Within PBE, SnGeSi$_{2}$O$_{8}$ (space group C2/m) is found to have a unit cell volume of 230.7 Å³ and a number of formula units Z of 2.
V2GaC (space group P63/mmc) was studied in r2SCAN+D3(BJ)-ATM+SOC, where its conventional cell volume equals 93.35 Å³ and its number of atoms in the cell equals 8.
Hf$_{4}$Si$_{2}$CO (space group P$\bar{3}$m1) was studied in PBEsol, where its unit-cell volume equals 118.1 Å³ and its number of atoms in the cell equals 8.
Ge$_{2}$SeTe (space group P4/mmm) was studied in LAK, where its cell volume equals 105.1 Å³ and its number of atoms in the cell equals 4.
Mn6ZnGeC2 (space group P4/mmm) was studied in SevenNet-l3i5 (machine-learned potential), where its volume of the unit cell (10 atoms) equals 112.3 Å³ and its volume per atom equals 11.23 Å³.
Sn$_{6}$TeS$_{2}$Se$_{3}$ (space group Cm) was studied in PBE, where its unit cell volume (Z = 2) equals 721.1 Å³ and its volume per atom equals 30.05 Å³.
ScSnTe (space group P4/nmm) was studied in PET-MAD-S 1.6 (machine-learned potential), where its volume of the conventional unit cell equals 151.1 Å³ and its number of formula units Z equals 2.
Within GFN1-xTB (tight binding), Al$_{6}$PAs$_{5}$ (space group P3m1) is found to have a cell volume V of 259.1 Å³ and a number of atoms in the cell of 12.